First-principles data

LDA run on hexagonal SnAgAu2 [#187] finished: conventional cell volume = 82.27 Å³, number of atoms in the cell = 4
CHGNet 0.3.0 (machine-learned potential) run on rock-salt NaCl [Fm-3m] finished: volume of the unit cell = 184.8 Å³, number of formula units Z = 4
PET-OMat-S (machine-learned potential) run on tetragonal Ir3V2 [#139] finished: unit cell volume (Z = 2) = 144.0 Å³
r2SCAN+rVV10 run on cubic Ga3Ba12O4 [#204] finished: unit cell volume = 1269 Å³, number of formula units Z = 2, volume per atom = 33.39 Å³
PBE+D3(BJ) run on monoclinic MoZrSe4 [#8] finished: unit cell volume = 257.1 Å³, number of atoms in the cell = 12
LDA run on alpha-Fe finished: unit cell volume (2 atoms) = 20.84 Å³
MACE-MPA-0 (machine-learned potential) run on tetragonal AuAgIr2Lu4C2 [#139] finished: cell volume V = 364.8 Å³, number of atoms in the cell = 20
MACE-MPA-0 (machine-learned potential) run on BaPb5O6 [C2/m] finished: cell volume (Z = 2) = 478.9 Å³, volume per atom = 19.95 Å³
r2SCAN+D4 run on C26H16Se2 [P2/c] finished: unit-cell volume = 946.0 Å³, number of formula units Z = 2
r2SCAN+D4 run on trigonal Cd6Te5Se [#157] finished: unit cell volume = 405.5 Å³, number of atoms in the cell = 12
PBEsol run on hexagonal ZnHgSe2 [#186] finished: conventional cell volume (8 atoms) = 203.6 Å³
r2SCAN run on orthorhombic Fe2KGeN [#63] finished: conventional cell volume = 319.6 Å³, number of formula units Z = 4
r2SCAN+U run on pyrochlore Ti2Gd2O7 finished: unit cell volume = 1057 Å³, number of atoms in the cell = 88, volume per atom = 12.01 Å³
r2SCAN run on rhombohedral HfHgF6 [#148] finished: unit cell volume (hexagonal axes, Z = 3) = 390.5 Å³
r2SCAN run on tetragonal Sc4La2Si3O2 [#139] finished: unit cell volume = 438.7 Å³, number of formula units Z = 2
r2SCAN-L run on orthorhombic B4NAs3 [#38] finished: unit cell volume = 189.2 Å³, number of formula units Z = 2
rSCAN run on cubic BeTe [#216] finished: unit cell volume (8 atoms) = 181.0 Å³
PET-OMAD-S (machine-learned potential) run on monoclinic WVSb4 [#8] finished: cell volume V (12 atoms) = 247.3 Å³, volume per atom = 20.61 Å³
MACE-MPA-0+D3(BJ) (machine-learned potential) run on MgCdSe2 [R3m] finished: volume of the unit cell (hexagonal axes) = 329.7 Å³, number of formula units Z = 3, volume per atom = 27.48 Å³
EAM (force field) run on B19 TiAu [Pmma] finished: cell volume V (Z = 2) = 71.70 Å³, volume per atom = 17.92 Å³
GFN1-xTB (tight binding) run on orthorhombic Al2PAs [#26] finished: unit cell volume = 171.5 Å³, number of formula units Z = 2
PBE run on orthorhombic Fe2Mn [#65] finished: unit cell volume (12 atoms) = 134.5 Å³
r2SCAN+D4 run on cubic HgI2 [#205] finished: conventional cell volume (Z = 4) = 534.5 Å³
rigid-ion Morse (force field) run on Ba2SnZrO6 [P4/mmm] finished: conventional cell volume = 144.3 Å³, number of formula units Z = 1
r2SCAN run on orthorhombic Gd2O5C [#40] finished: conventional cell volume = 405.1 Å³, number of formula units Z = 4, volume per atom = 12.66 Å³
r2SCAN run on LuInSe2 [Cm] finished: unit cell volume (8 atoms) = 221.3 Å³
r2SCAN run on Sc4GeTe3 [Pm-3m] finished: cell volume (Z = 1) = 195.2 Å³
PBEsol run on trigonal SnInNaF6 [#149] finished: conventional cell volume = 160.7 Å³, number of atoms in the cell = 9
MACE-MPA-0+D3(BJ) (machine-learned potential) run on monoclinic ZnMgSr4Sb4 [#8] (remark: doubtful: it relaxed to a cell whose proportions differ from the given one's by over 8%) finished: conventional cell volume (20 atoms) = 625.9 Å³
PBEsol run on tetragonal Zr2LaKO6 [#123] finished: volume of the unit cell (10 atoms) = 139.2 Å³, volume per atom = 13.92 Å³
r2SCAN+U run on Mn2O3 [Pca21] finished: cell volume (20 atoms) = 199.0 Å³
rigid-ion Morse (force field) run on Zr2GeO6 [P-3m1] finished: conventional cell volume (9 atoms) = 93.44 Å³